Calculated properties

Within LDA, KAgBr₂ (P3̄m1, no. 164) is found to have a conventional cell volume of 107.4 Å³ and a number of atoms in the cell of 4.

Within MACE-MPA-0+D3(BJ) (machine-learned potential), AlGaSi₂O₆ (P31m, no. 157) is found to have a conventional cell volume of 114.2 Å³ and a number of formula units Z of 1.

rock-salt tin selenide (Fm3̄m, no. 225) was studied in r2SCAN+rVV10, where its conventional cell volume equals 214.1 Å³ and its number of formula units Z equals 4.

Within MACE-MPA-0 (machine-learned potential), LaHgO6I (P312) is found to have a conventional cell volume of 138.0 Å³, a number of atoms in the cell of 9 and a volume per atom of 15.33 Å³.